First-principles data

Cs4Fe2O5 [C2/c] by hybrid DFT (HSE06) => conventional cell volume (44 atoms) 1003 Å³
Pb2H3Br [P-3m1, trigonal] by DFT (PBEsol) => conventional cell volume (6 atoms) 102.5 Å³
MgTaO [P4/nmm, tetragonal] by DFT (r2SCAN) => conventional cell volume 975.8 Å³, number of atoms in the cell 78
Pb2HgTe3 [Imm2, orthorhombic] by DFT (PBE) => conventional cell volume (12 atoms) 413.8 Å³
niobium monoselenide (NbSe) [Cmcm, orthorhombic] by DFT (PBEsol) => conventional cell volume 138.1 Å³, number of formula units Z 4
Pt4HgCdB2 [I-42m, tetragonal] by DFT (PBEsol) => conventional cell volume 291.0 Å³, number of formula units Z 2, volume per atom 18.19 Å³
pyrite-type magnesium peroxide by DFT (PBEsol) => conventional cell volume (Z = 4) 113.8 Å³
TlInP2Se6 [P-1, triclinic] by revPBE (remark: it relaxed far from the starting structure) => conventional cell volume 760.0 Å³, number of atoms in the cell 20
Li4Ho3TmS8 [R-3m, rhombohedral] by DFT (r2SCAN) => conventional cell volume (hexagonal axes, 48 atoms) 960.5 Å³, volume per atom 20.01 Å³
NbMn4Si2 [P42/mnm, tetragonal] by DFT (r2SCAN) => conventional cell volume (14 atoms) 187.6 Å³, volume per atom 13.40 Å³
TiO2 [P42/nmc] by SevenNet-l3i5 (machine-learned potential) => conventional cell volume (6 atoms) 60.91 Å³, volume per atom 10.15 Å³
Ga5InP2As4 [R3] by MACE-MPA-0 (machine-learned potential) => conventional cell volume (hexagonal axes) 854.5 Å³, number of atoms in the cell 36
MgCuAgAu [F-43m, cubic] by DFT (r2SCAN) => conventional cell volume 252.8 Å³, number of formula units Z 4
InGa2N3 [P3m1, trigonal] by MACE-MPA-0+D3(BJ) (machine-learned potential) => conventional cell volume 153.4 Å³, number of atoms in the cell 12, volume per atom 12.79 Å³
germanium monosulfide (GeS) [C2/m, monoclinic] by r2SCAN+D4 => conventional cell volume (16 atoms) 382.1 Å³
Sc6RuRhAl [Immm] by DFT (r2SCAN) => conventional cell volume (36 atoms) 745.6 Å³, volume per atom 20.71 Å³
In2Al3PAs4 [I-4m2, tetragonal] by DFT-LDA => conventional cell volume 475.2 Å³, number of atoms in the cell 20, volume per atom 23.76 Å³
antimony (Sb) [Cmmm, orthorhombic] by PET-OMat-S (machine-learned potential) => conventional cell volume (2 atoms) 59.24 Å³
MnAuF5 [Cm] by r2SCAN+U => conventional cell volume (14 atoms) 247.7 Å³, volume per atom 17.69 Å³
1T'-molybdenum ditelluride by PBE+D3(BJ) => conventional cell volume 288.5 Å³, number of atoms in the cell 12, volume per atom 24.04 Å³
Th2AlC2 [I4/mmm, tetragonal] by DFT (r2SCAN) => conventional cell volume (Z = 2) 186.6 Å³
RaHfN2 [P4/nmm] by DFT (r2SCAN) => conventional cell volume (8 atoms) 149.9 Å³
Sn3P4 [P-43m, cubic] by OFR2 => conventional cell volume 172.8 Å³, number of formula units Z 1
SnIr2O6 [Pnnm, orthorhombic] by r2SCAN+rVV10 => conventional cell volume (18 atoms) 199.4 Å³